Simulation summary

- Sr2HgNpO6 (C2/m, No. 12): r²SCAN cell volume V (Z = 2) 310.0 Å³
- BaLaAgS3 (Cmcm): PBEsol unit cell volume (Z = 4) 603.3 Å³
- CsNaK4I6 (C2/m): r²SCAN volume of the unit cell (24 atoms) 1082 Å³
- SrBiMn2O6 (P21/m, No. 11): r2SCAN+U volume of the unit cell 230.6 Å³, number of formula units Z 2
- ScSbO4 (P2/c, No. 13): r²SCAN cell volume V 139.9 Å³, number of formula units Z 2
- Ga4Al2BSb7 (R3m): PBEsol unit-cell volume (hexagonal axes, 42 atoms) 1141 Å³
- Rb2InMoF6 (Fm-3m, No. 225): r2SCAN+U volume of the unit cell (40 atoms) 784.8 Å³
- NiNb2O6 (Pbcn): vdW-DF3-opt2 unit-cell volume (Z = 4) 399.2 Å³
- ScBiGa2O6 (P-3, No. 147): MACE-MPA-0 (machine-learned potential) cell volume 372.5 Å³, number of formula units Z 3
- ZnSiO2 (P-6m2, No. 187): r²SCAN volume of the conventional unit cell (Z = 20) 1224 Å³, volume per atom 15.30 Å³
- Cu2In2STe3 (C2, No. 5): MACE-MPA-0 (machine-learned potential) unit cell volume (16 atoms) 460.2 Å³
- HfZrN (P3m1, No. 156): r²SCAN unit cell volume 47.82 Å³, number of formula units Z 1